Computed values

Within r2SCAN with HSE06 band edges, Ho on Ga's site in chalcopyrite Ga2AsP (I-42d) (in the growth that favours it most) is found to have a formation energy for EF in the middle of the band gap of 2.27 eV. Within r2SCAN with HSE06 band edges, Cl on S's site in K2ZnSb(SH)S3 (P-1) (site 2i at 0.01 0.8 0.29, in equilibrium with the phases into which the crystal would decompose) is found to have a formation energy for EF in the middle of the band gap of 1.68 eV. A F substitutional on O in Al2Mg3Si3O12 (Ia-3d, cubic) (under the most favorable growth conditions for the defect) was studied in r2SCAN with HSE06 band edges, where its formation energy for EF in the middle of the band gap equals 0.54 eV. Within r2SCAN+rVV10 with HSE06 band edges, a N-site vacancy in alpha-titanium nitride iodide (Pmmn, orthorhombic) (reservoirs: phases into which the host would decompose) (remark: further charges may be stable) is found to have a formation energy for EF in the middle of the band gap of 1.75 eV. Interstitial Bi in Bi2(SeO3)3 (P21/c) (in the growth that favours it most) was studied in r2SCAN with HSE06 band edges (remark: further charges may be stable), where its formation energy for EF in the middle of the band gap equals 3.08 eV.